Simulation summary

tetragonal Sr2RuPdN (P4/mmm) was studied in r²SCAN, where its unit-cell volume equals 107.2 Å³, its number of formula units Z equals 1 and its volume per atom equals 21.44 Å³. orthorhombic Pb2CdSe3 (Immm) was studied in GGA-PBEsol, where its unit-cell volume equals 316.5 Å³, its number of formula units Z equals 2 and its volume per atom equals 26.37 Å³. Within GGA-PBE, HfMoN2 (P-6m2) is found to have a unit-cell volume of 43.51 Å³ and a number of formula units Z of 1. Within PET-OMat-S (machine-learned potential), cubic Pu3Ga (remark: not the ground state) is found to have a unit-cell volume of 89.94 Å³ and a number of atoms in the cell of 4. Within r²SCAN, Ba12V4O19 (C2/m) is found to have a unit-cell volume (70 atoms) of 1254 Å³. rhombohedral SiGe7 (R3) was studied in r²SCAN, where its unit-cell volume (hexagonal axes) equals 490.5 Å³, its number of atoms in the cell equals 24 and its volume per atom equals 20.44 Å³. monoclinic In3GaSbN3 (Pm) was studied in PET-OMat-S (machine-learned potential), where its unit-cell volume (Z = 1) equals 146.6 Å³ and its volume per atom equals 18.33 Å³. Within HSE, monoclinic PbMgSnHgTe4 (P2/m) is found to have a unit-cell volume (8 atoms) of 242.4 Å³.